Computed values

- A15 V3Pt (Pm-3n): GGA-PBE conventional cell volume (Z = 2) 111.4 Å³
- TiSnS₃Se (P3m1): PBE+D3(BJ) conventional cell volume 127.1 Å³, number of formula units Z 1, volume per atom 21.18 Å³